When Ba2IrO3 (Immm) is calculated with r²SCAN-L, the conventional cell volume (12 atoms) is 210.6 Å³.
When corundum-type V2O3 (R-3c) is calculated with DFT-PBEsol, the conventional cell volume (hexagonal axes, 30 atoms) is 281.1 Å³ and the volume per atom is 9.370 Å³.
We ran DFT (r2SCAN) on tetragonal La2IrAu3Ga4 intermetallic (P4mm) and found that its cell volume is 204.4 Å³ and its number of atoms in the cell is 10.
We ran DFT-PBEsol on wurtzite BN and found that its conventional cell volume (4 atoms) is 23.48 Å³.
We ran DFT (r2SCAN) on kappa-Zr9Mo4Fe and found that its conventional cell volume (28 atoms) is 564.2 Å³.
We ran PET-OMAD-S (machine-learned potential) on rhombohedral scandium silver sulfide ScAgS2 (R3m) and found that its volume of the unit cell (hexagonal axes, Z = 3) is 240.2 Å³.
When orthorhombic francium cesium rhodium fluoride FrCsRhF5 (Pmmm) is calculated with rMS-RPBEl, the unit cell volume (8 atoms) is 200.0 Å³ and the volume per atom is 25.00 Å³.
When tetragonal HfSiO4 (I41/amd) is calculated with DFT-PBEsol, the volume of the unit cell is 256.6 Å³, the number of formula units Z is 4 and the volume per atom is 10.69 Å³.
We ran DFT-PBEsol on tetragonal Pt5Zn4Ga intermetallic (P4/mmm) and found that its volume of the conventional unit cell is 140.8 Å³ and its number of formula units Z is 1.
When FeI (F-43m) is calculated with r²SCAN+U+rVV10, the unit cell volume is 236.2 Å³ and the number of atoms in the cell is 8.
When cubic calcium molybdenum oxide CaMoO4 (Ia-3d) is calculated with r²SCAN+U, the cell volume (Z = 24) is 2138 Å³ and the volume per atom is 14.85 Å³.
We ran rev-vdW-DF2 on monoclinic Ti4SiO (P2/m) and found that its volume of the unit cell (6 atoms) is 84.38 Å³.